First-principles data

## Sr2CuCrO3S (space group P4/nmm)
HSE06 results
ε_∞: 4.87
n: 2.21
birefringence: 0.058
reflectivity below the band gap: 0.142
clamped-ion polarisability: 15.7 Å³ per formula unit

## Mg2In3AlO8 (space group R-3m)
PBEsol results
low-frequency dielectric constant: 9.8

## LaYS2F2 (space group P4mm), electrons
HSE06+SOC results
thermopower S with 1e+18 carriers/cm³ at 600 K: -483 μV K⁻¹
thermopower S with 1e+19 carriers/cm³ at 600 K: -288 μV K⁻¹
thermopower S with 1e+20 carriers/cm³ at 600 K: -117 μV K⁻¹

## monoclinic La5YN6 (space group C2/m), electrons
r2SCAN+SOC results
remark: The undoped crystal's own electrons and holes change the coefficient by 10 μV/K or more up to 10¹⁸ per cm³ at 300 K, up to 10¹⁹ at 600 K and up to 10²⁰ at 900 K, and the second set's often at heavier doping and lower temperature too. Those values hang on the gap, and on giving electrons and holes the same relaxation time. r2SCAN usually makes a gap too narrow. HSE06 gives these bands a gap of 0.74 eV
maximum PF/τ at 300 K: 9.1 ×10¹⁰ W/(m K² s)
maximum PF/τ at 600 K: 24 ×10¹⁰ W/(m K² s)
maximum PF/τ at 900 K: 41 ×10¹⁰ W/(m K² s)

## glassy HfO2-SiO2-ZrO2 (molar ratio 64:22:14)
r2SCAN+rVV10 results
remark: a learned potential made the glass
mean Z*_Hf: 4.90 e
mean Z*_O: -2.32 e
mean Z*_Si: 3.59 e
mean Z*_Zr: 5.04 e

## orthorhombic HfTaPdSb3 (space group I212121)
PET-MAD-S 1.6 (machine-learned potential) results
V/N: 21.2 Å³/atom

## trigonal Pu2H3Cl (space group P-3m1)
r2SCAN results
Pu–H nearest-neighbor distance: 2.28 Å
d_NN(H–H): 2.48 Å
Pu–Cl nearest-neighbor distance: 3.02 Å

## Ba5Gd8Co4O21 (space group I4/m)
r2SCAN+U results
energy above the ground-state hull: 0.0 meV/atom
crystal density: 7.51 g/cm^3